First-principles data

hexagonal yttrium disilicide | r2SCAN | thermal expansion coefficient along the a axis at 300 K: 21.0 ppm/K | linear thermal expansion coefficient αb at 300 K: 21.0 ppm/K | coefficient of thermal expansion (CTE) in the c direction at 300 K: 24.0 ppm/K; vs lab value: YSi2 (phase not stated): linear thermal expansion coefficient 7.8 10⁻⁶/K
stannite copper magnesium tin sulfide, Mg monovacancy (V_{Mg}), optimal growth conditions for forming the defect | r2SCAN with HSE06 band edges (remark: further charges may be stable) | defect formation energy ΔHD,q (q = 0, EF = EV): 2.25 eV | defect formation energy ΔHD,q (q = -1, EF = EV): 2.50 eV | defect formation energy ΔHD,q (q = -2, EF = EV): 2.98 eV